When Cu2SiS3 (Cmc21) is calculated with r²SCAN, the maximum distance from Si to its first-shell neighbors is 2.248 angstrom. When tetragonal HfO2 (001) with a rock-salt KF (100) overlayer, lattice match 3 is calculated with r²SCAN+rVV10, the work of separation is 0.529 J m⁻², the shortest interatomic distance across the interface is 2.05 angstrom and the interface dipole potential step ΔV is -1.56 eV. We ran r²SCAN on ZnCoSc2C (P4/mmm) and found that its total magnetic moment per atom is 0.00 μB per atom. When the O 1s XPS peak of Ti2Sc2O7 (C2/m) is calculated with HSE, the core-level binding energy referenced to the VBM is 526.09 eV. When YAlO3 (Pnma) is calculated with r²SCAN, the shear modulus is 125.4 GPa and the modulus of elasticity is 314 GPa. We ran LDA on Sn7Ge3PbSi (P3m1) and found that its enthalpy of formation is 0.10 eV atom⁻¹. We ran HSE06 + SOC on valence-band holes in cubic BZO (Pm-3m) and found that its Seebeck coefficient (1e+18 cm⁻³ doping, 900 K) is 852 uV/K, its Seebeck coefficient (1e+19 cm⁻³ doping, 900 K) is 654 uV/K, its Seebeck coefficient (1e+20 cm⁻³ doping, 900 K) is 456 uV/K and its Seebeck coefficient (1e+21 cm⁻³ doping, 900 K) is 259 uV/K. We ran r²SCAN+U on PdCoAg2F6 (P-1) and found that its elastic stiffness C11 is 87.9 GPa, its elastic stiffness C12 is 60.8 GPa, its elastic stiffness C13 is 54.2 GPa, its elastic stiffness C22 is 70.6 GPa, its elastic stiffness C23 is 40.2 GPa and its elastic stiffness C33 is 76.0 GPa.